Computed values

We ran r²SCAN+rVV10 on the (11-20) surface of intermetallic AuAg in P-6m2, No. 187 (7.1 Å film) (remark: doubtful) and found that its DOS near EF (about ±0.2 eV) is 0.350 states/eV per atom. We ran r²SCAN+SOC on the (10-10) surface of intermetallic Zr2V3Pt in P63/mmc, No. 194 (8.8 Å film) and found that its DOS near EF (about ±0.2 eV) is 1.168 states/eV per atom. We ran WC on TiNbMoP3 in R3 and found that its DOS near EF (about ±0.2 eV) is 0.206 states/eV per atom. When Cu2NbAs2 in P-3m1 is calculated with WC, the DOS near EF (about ±0.2 eV) is 0.610 states/eV per atom. When Hf3 S2 Se1 Te3 in R3, No. 146 (-1% biaxial strain in the (0001) plane) is calculated with rVV10, the DOS near EF (about ±0.2 eV) is 0.230 states/eV per atom, the ΔE vs. the undeformed cell is 1.762 meV/atom and the mean biaxial stress (tension positive) is -1.057 GPa. When intermetallic Pt7Ga in Fm-3m, No. 225 is calculated with OFR2 (remark: doubtful), the DOS near EF (about ±0.2 eV) is 1.171 states/eV per atom. We ran PBEsol on intermetallic La2Au6Zn in P-3m1, No. 164 and found that its DOS near EF (about ±0.2 eV) is 0.448 states/eV per atom. When intermetallic NbTi2 in Fd-3m, No. 227 (on the lattice of NbV2) is calculated with mBEEF, the DOS near EF (about ±0.2 eV) is 1.719 states/eV per atom.